Q: What does HSE give for a vacant Ca site (Va_Ca) in fluorite calcium difluoride?
A: The (-/2-) level relative to the valence band maximum is 1.89 eV and the (-/2-) level's depth below the conduction band minimum is 7.56 eV.

Q: What does HSE give for an Al dopant on a Be site (Al_Be) in BeO4Zn3 (space group Pmn21)?
A: The (+/0) level relative to the valence band maximum is 3.43 eV and the (+/0) level's depth below the conduction band minimum is 0.06 eV.

Q: What does DD-RSH-CAM give for K on Ba's site in BaHf(PO4)2 (space group C2/m) (remark: further charges may be stable)?
A: The (0/-) level relative to the valence band maximum is 2.48 eV and the (0/-) level's depth below the conduction band minimum is 6.86 eV.

Q: What does DD-RSH-CAM give for a Li dopant on a Zn site (Li_Zn) in chalcopyrite zinc tin nitride?
A: The (0/-) level relative to the valence band maximum is 0.05 eV and the (0/-) level's depth below the conduction band minimum is 1.20 eV.

Task: estimate the r2SCAN with HSE06 band edges result for Nb on U's site in Tm6UO12 (space group R-3) (remark: 4f levels left out).
Answer: (0/-) level relative to the valence band maximum 0.92 eV and (0/-) level's depth below the conduction band minimum 2.79 eV

Task: estimate the r2SCAN+rVV10 with HSE06 band edges result for a Cr dopant on a Ga site (Cr_Ga) in ordered Ga0.75Al0.25Sb (space group P-43m).
Answer: (0/-) level relative to the valence band maximum 0.33 eV, (0/-) level's depth below the conduction band minimum 0.73 eV, (-/2-) level relative to the valence band maximum 0.86 eV and (-/2-) level's depth below the conduction band minimum 0.20 eV

Q: What does r²SCAN give for the P-vacancy pair (P_N–Va_N) in GaN (gallium mononitride)?
A: The (3+/+) level relative to the valence band maximum is -0.13 eV, the (+/0) level relative to the valence band maximum is 2.05 eV and the (0/-) level relative to the valence band maximum is 2.28 eV.

Q: What does DD-RSH-CAM give for B on O's site in B-Ta2O5 (space group C2/c) (site 8f at 0.11 0.45 0.97) (remark: further charges may be stable)?
A: The (3+/2+) level relative to the valence band maximum is 4.73 eV, the (3+/2+) level's depth below the conduction band minimum is 0.97 eV, the (2+/2-) level relative to the valence band maximum is 4.86 eV and the (2+/2-) level's depth below the conduction band minimum is 0.85 eV.